Calculated properties

At the r2SCAN + spin-orbit coupling level, rhombohedral BiAsTeSe2 [R3m] (remark: The undoped crystal's own electrons and holes change the coefficient by 10 μV/K or more up to 10¹⁸ per cm³ at 300 K, up to 10¹⁹ at 600 K and up to 10²⁰ at 900 K, and the second set's often at heavier doping and lower temperature too. Those values, of which some even have their sign reversed, hang on the gap, and on giving electrons and holes the same relaxation time. r2SCAN usually makes a gap too narrow. HSE06 gives these bands a gap of 0.24 eV) shows a undoped Seebeck coefficient with scattering by density of states (300 K) of -193 μV/K, a undoped Seebeck coefficient with scattering by density of states (600 K) of -120 μV/K and a undoped Seebeck coefficient with scattering by density of states (900 K) of -88 μV/K. At the r2SCAN + spin-orbit coupling level, hexagonal Sr3Co(CN)3 [P6_3/m] (remark: The undoped crystal's own electrons and holes change the coefficient by 10 μV/K or more up to 10¹⁸ per cm³ at 900 K, and the second set's often at heavier doping and lower temperature too. Those values hang on the gap, and on giving electrons and holes the same relaxation time. r2SCAN usually makes a gap too narrow. HSE06 gives these bands a gap of 1.68 eV) shows a undoped Seebeck coefficient with scattering by density of states (900 K) of -681 μV/K. At the r2SCAN + spin-orbit coupling level, AuAsS [Pca21] (remark: The undoped crystal's own electrons and holes change the coefficient by 10 μV/K or more up to 10¹⁸ per cm³ at 600 K and up to 10¹⁹ at 900 K, and the second set's often at heavier doping and lower temperature too. Those values hang on the gap, and on giving electrons and holes the same relaxation time. r2SCAN usually makes a gap too narrow. HSE06 gives these bands a gap of 0.84 eV) shows a undoped Seebeck coefficient with scattering by density of states (300 K) of -590 μV/K, a undoped Seebeck coefficient with scattering by density of states (600 K) of -300 μV/K and a undoped Seebeck coefficient with scattering by density of states (900 K) of -169 μV/K. According to r2SCAN + spin-orbit coupling, tetragonal ReNCl4 (rhenium nitride tetrachloride) [I4] (remark: The undoped crystal's own electrons and holes change the coefficient by 10 μV/K or more up to 10¹⁹ per cm³ at 900 K, and the second set's often at heavier doping and lower temperature too. Those values hang on the gap, and on giving electrons and holes the same relaxation time. r2SCAN usually makes a gap too narrow. HSE06 gives these bands a gap of 1.87 eV) has a undoped Seebeck coefficient with scattering by density of states (600 K) of -652 μV/K and a undoped Seebeck coefficient with scattering by density of states (900 K) of -428 μV/K. At the r2SCAN + spin-orbit coupling level, tetragonal Pt5GaP [P4/mmm] (remark: The undoped crystal's own electrons and holes change the coefficient by 10 μV/K or more up to 10²⁰ per cm³ at 300 K, up to 10²¹ at 600 K and up to 10²¹ at 900 K, and the second set's often at heavier doping and lower temperature too. Those values, of which some even have their sign reversed, hang on the overlap, and on giving electrons and holes the same relaxation time. r2SCAN can close a real gap. HSE06 gives these bands no gap) shows a undoped Seebeck coefficient with scattering by density of states (300 K) of 4 μV/K, a undoped Seebeck coefficient with scattering by density of states (600 K) of 7 μV/K and a undoped Seebeck coefficient with scattering by density of states (900 K) of 8 μV/K. At the r2SCAN + spin-orbit coupling level, orthorhombic SrGaAs [Pnma] (remark: The undoped crystal's own electrons and holes change the coefficient by 10 μV/K or more up to 10²⁰ per cm³ at 300 K, up to 10²⁰ at 600 K and up to 10²⁰ at 900 K, and the second set's often at heavier doping and lower temperature too. Those values hang on the overlap, and on giving electrons and holes the same relaxation time. r2SCAN can close a real gap. HSE06 gives these bands no gap) shows a undoped Seebeck coefficient with scattering by density of states (300 K) of 12 μV/K, a undoped Seebeck coefficient with scattering by density of states (600 K) of 15 μV/K and a undoped Seebeck coefficient with scattering by density of states (900 K) of 29 μV/K. According to r2SCAN + spin-orbit coupling, LaPdScSe3 [P21/m] (remark: The undoped crystal's own electrons and holes change the coefficient by 10 μV/K or more up to 10²⁰ per cm³ at 300 K, up to 10²⁰ at 600 K and up to 10²⁰ at 900 K, and the second set's often at heavier doping and lower temperature too. Those values, of which some even have their sign reversed, hang on the overlap, and on giving electrons and holes the same relaxation time. r2SCAN can close a real gap. HSE06 gives these bands a gap of 0.21 eV) has a undoped Seebeck coefficient with scattering by density of states (300 K) of -50 μV/K, a undoped Seebeck coefficient with scattering by density of states (600 K) of -65 μV/K and a undoped Seebeck coefficient with scattering by density of states (900 K) of -70 μV/K. At the HSE06 + spin-orbit coupling level, marcasite-type cobalt diarsenide shows a undoped Seebeck coefficient with scattering by density of states (300 K) of -20 μV/K, a undoped Seebeck coefficient with scattering by density of states (600 K) of -31 μV/K and a undoped Seebeck coefficient with scattering by density of states (900 K) of -37 μV/K. According to r2SCAN + spin-orbit coupling, monoclinic NiHf2S4 [Cm] (remark: The undoped crystal's own electrons and holes change the coefficient by 10 μV/K or more up to 10¹⁸ per cm³ at 300 K, up to 10¹⁹ at 600 K and up to 10²⁰ at 900 K, and the second set's often at heavier doping and lower temperature too. Those values, of which some even have their sign reversed, hang on the gap, and on giving electrons and holes the same relaxation time. r2SCAN usually makes a gap too narrow. HSE06 gives these bands a gap of 0.88 eV) has a undoped Seebeck coefficient with scattering by density of states (300 K) of 422 μV/K, a undoped Seebeck coefficient with scattering by density of states (600 K) of 198 μV/K and a undoped Seebeck coefficient with scattering by density of states (900 K) of 107 μV/K. According to HSE06 + spin-orbit coupling, orthorhombic SrAg2SnS4 [I222] has a undoped Seebeck coefficient with scattering by density of states (600 K) of -459 μV/K and a undoped Seebeck coefficient with scattering by density of states (900 K) of -305 μV/K. According to r2SCAN + spin-orbit coupling, orthorhombic ScCuSi [Pnma] (remark: The undoped crystal's own electrons and holes change the coefficient by 10 μV/K or more up to 10²¹ per cm³ at 300 K, up to 10²¹ at 600 K and up to 10²¹ at 900 K, and the second set's often at heavier doping and lower temperature too. Those values hang on the overlap, and on giving electrons and holes the same relaxation time. r2SCAN can close a real gap. HSE06 gives these bands no gap) has a undoped Seebeck coefficient with scattering by density of states (300 K) of 0 μV/K, a undoped Seebeck coefficient with scattering by density of states (600 K) of 2 μV/K and a undoped Seebeck coefficient with scattering by density of states (900 K) of 6 μV/K. At the HSE06 + spin-orbit coupling level, orthorhombic Sb4Se3S3 [Pmc2_1] shows a undoped Seebeck coefficient with scattering by density of states (900 K) of -731 μV/K. According to r2SCAN + spin-orbit coupling, rhombohedral Ta2Ru3Sn2 [R3m] (remark: The undoped crystal's own electrons and holes change the coefficient by 10 μV/K or more up to 10¹⁹ per cm³ at 600 K and up to 10¹⁹ at 900 K, and the second set's often at heavier doping and lower temperature too. Those values hang on the gap, and on giving electrons and holes the same relaxation time. HSE06 gives these bands a gap of 0.84 eV) has a undoped Seebeck coefficient with scattering by density of states (300 K) of -407 μV/K, a undoped Seebeck coefficient with scattering by density of states (600 K) of -277 μV/K and a undoped Seebeck coefficient with scattering by density of states (900 K) of -162 μV/K. According to r2SCAN + spin-orbit coupling, orthorhombic Bi3ScO7 [C222_1] (remark: The undoped crystal's own electrons and holes change the coefficient by 10 μV/K or more up to 10²⁰ per cm³ at 300 K, up to 10²¹ at 600 K and up to 10²¹ at 900 K, and the second set's often at heavier doping and lower temperature too. Those values, of which some even have their sign reversed, hang on the overlap, and on giving electrons and holes the same relaxation time. r2SCAN can close a real gap. HSE06 gives these bands a gap of 0.12 eV) has a undoped Seebeck coefficient with scattering by density of states (300 K) of -30 μV/K, a undoped Seebeck coefficient with scattering by density of states (600 K) of -25 μV/K and a undoped Seebeck coefficient with scattering by density of states (900 K) of -17 μV/K. According to HSE06 + spin-orbit coupling, TlSe-type InGaTe2 [I4/mcm] has a undoped Seebeck coefficient with scattering by density of states (300 K) of 69 μV/K, a undoped Seebeck coefficient with scattering by density of states (600 K) of 41 μV/K and a undoped Seebeck coefficient with scattering by density of states (900 K) of 27 μV/K. At the r2SCAN + spin-orbit coupling level, cubic Zr3N4 (trizirconium tetranitride) [Fd-3m] (remark: The undoped crystal's own electrons and holes change the coefficient by 10 μV/K or more up to 10¹⁸ per cm³ at 900 K, and the second set's often at heavier doping and lower temperature too. Those values hang on the gap, and on giving electrons and holes the same relaxation time. r2SCAN usually makes a gap too narrow. HSE06 gives these bands a gap of 1.59 eV) shows a undoped Seebeck coefficient with scattering by density of states (600 K) of -783 μV/K and a undoped Seebeck coefficient with scattering by density of states (900 K) of -540 μV/K.